DFT results

| formula | space group | method | result |
|---|---|---|---|
| ZrYSr₂O₆ | P2₁/c | r2SCAN meta-GGA | C11 204 GPa; C12 95.9 GPa; C13 85.7 GPa; C22 210 GPa; C23 81.1 GPa; C33 205 GPa |
| AgPdBa₆ | R3̄ | r2SCAN meta-GGA | C11 21.2 GPa; C12 7.3 GPa; C13 7.0 GPa; C33 24.4 GPa; C44 5.1 GPa; C14 -1.1 GPa |
| Sr2Ag2In3 | C2/m | r2SCAN meta-GGA | C44 32.8 GPa; C55 14.0 GPa; C66 17.4 GPa; C15 5.3 GPa; C25 -0.5 GPa; C35 8.4 GPa |
| Sn₈CoCa₂ | P4/mmm | r2SCAN meta-GGA | C11 78.2 GPa; C12 43.4 GPa; C13 35.0 GPa; C33 86.2 GPa; C44 24.1 GPa; C66 38.2 GPa |
| Tl2Sn2S5 | C2/c | r2SCAN+rVV10 | C46 1.8 GPa |
| DyKP₄O₁₂ | C2/c | r2SCAN meta-GGA | C11 97.9 GPa; C12 2.2 GPa; C13 15.4 GPa; C22 66.4 GPa; C23 26.2 GPa; C33 110 GPa |
| AuRbBr₂Cl | C2/m | r2SCAN+rVV10 | C11 30.9 GPa; C12 11.3 GPa; C13 18.0 GPa; C22 35.5 GPa; C23 18.2 GPa; C33 21.2 GPa |
| Ca6Ag3Si5 | Cm | r2SCAN meta-GGA | C46 0.8 GPa |
| KMnSe₂O₈ | P1̄ | r2SCAN meta-GGA | C45 0.3 GPa; C46 1.5 GPa; C56 1.7 GPa |
| AuTa₂ | P4₂/mnm | r2SCAN meta-GGA | C11 377 GPa; C12 169 GPa; C13 110 GPa; C33 437 GPa; C44 71.5 GPa; C66 85.5 GPa |
| Pr2Pt3Si5 | Ibam | r2SCAN meta-GGA | C44 84.6 GPa; C55 65.8 GPa; C66 91.4 GPa |
| AuS₂O₆F₂ | P1̄ | r2SCAN+rVV10 | C44 14.2 GPa; C55 7.2 GPa; C66 9.1 GPa; C14 6.0 GPa; C15 1.9 GPa; C16 -0.7 GPa |
| AlGaMgTeSe₃ | P1 | r2SCAN+rVV10 | C11 55.3 GPa; C12 25.3 GPa; C13 33.3 GPa; C22 55.7 GPa; C23 32.6 GPa; C33 53.0 GPa |
| La2Mg4RhIr | Amm2 | r2SCAN meta-GGA | C11 77.2 GPa; C12 63.5 GPa; C13 38.1 GPa; C22 70.7 GPa; C23 47.7 GPa; C33 112 GPa |
| Co₃NiAgO₈ | C2/m | r2SCAN+U | C44 29.6 GPa; C55 9.4 GPa; C66 87.6 GPa; C15 -3.1 GPa; C25 -2.8 GPa; C35 -8.4 GPa |
| RhMoZrHf | P4mm | r2SCAN meta-GGA | C11 231 GPa; C12 180 GPa; C13 115 GPa; C33 286 GPa; C44 57.8 GPa; C66 62.2 GPa |
| UCs₂O₄ | I4/mmm | r2SCAN meta-GGA | C11 138 GPa; C12 28.0 GPa; C13 20.9 GPa; C33 52.7 GPa; C44 11.5 GPa; C66 38.1 GPa |
| IrCoWV | Pmmm | r2SCAN meta-GGA | C11 319 GPa; C12 212 GPa; C13 229 GPa; C22 457 GPa; C23 220 GPa; C33 376 GPa |
| Cu₉SrGe₄ | I4/mcm | r2SCAN meta-GGA | C11 191 GPa; C12 102 GPa; C13 67.1 GPa; C33 216 GPa; C44 57.7 GPa; C66 65.8 GPa |
| Ir₂YP₂ | P4/nmm | r2SCAN meta-GGA | C11 262 GPa; C12 181 GPa; C13 151 GPa; C33 332 GPa; C44 78.5 GPa; C66 99.8 GPa |
| C₃H₄KN₇O | P2₁ | r2SCAN+rVV10 | C46 4.3 GPa |
| C₅H₅NCl₂ | P2₁/m | r2SCAN+rVV10 | C11 18.7 GPa; C12 9.4 GPa; C13 20.6 GPa; C22 25.3 GPa; C23 8.0 GPa; C33 33.3 GPa |
| Ni₂V₄P₃ | Amm2 | r2SCAN meta-GGA | C11 271 GPa; C12 133 GPa; C13 130 GPa; C22 321 GPa; C23 139 GPa; C33 356 GPa |
| AlAuSe₂ | P4₂/m | r2SCAN+rVV10 | C16 1.1 GPa |
| Au₆AgPd | Amm2 | r2SCAN meta-GGA | C44 28.1 GPa; C55 25.1 GPa; C66 24.4 GPa |
| Sr₂N | Fd3̄m | r2SCAN+rVV10 | C11 49.7 GPa; C12 28.0 GPa; C44 25.8 GPa |
| VNiCa₂O₆ | P2₁/m | r2SCAN+U | C11 270 GPa; C12 126 GPa; C13 112 GPa; C22 294 GPa; C23 120 GPa; C33 244 GPa |
| CuHfGe | I4/mmm | r2SCAN meta-GGA | C11 247 GPa; C12 116 GPa; C13 79.3 GPa; C33 287 GPa; C44 72.6 GPa; C66 138 GPa |
| Lu₂BaS₄ | Pnma | r2SCAN meta-GGA | C11 113 GPa; C12 35.4 GPa; C13 43.4 GPa; C22 128 GPa; C23 48.4 GPa; C33 122 GPa |
| Ga₂GeO₄ | Ama2 | r2SCAN meta-GGA | C11 106 GPa; C12 28.2 GPa; C13 39.2 GPa; C22 62.2 GPa; C23 23.5 GPa; C33 154 GPa |
| RuPdMnO₆ | C2/c | r2SCAN+U | C11 290 GPa; C12 124 GPa; C13 126 GPa; C22 348 GPa; C23 121 GPa; C33 206 GPa |
| Al₃Pt₂Y | P6/mmm | r2SCAN meta-GGA | C11 228 GPa; C12 97.6 GPa; C13 91.3 GPa; C33 272 GPa; C44 71.8 GPa |